Computed values

Calculations on monoclinic Sr2P6O17 (P2_1) with r2SCAN yield a refractive indices for light polarised (along b) of 1.582, a refractive indices for light polarised (at θ = 29° from z and φ = 0° from x) of 1.584 and a refractive indices for light polarised (at θ = 61° from z and φ = 180° from x) of 1.590.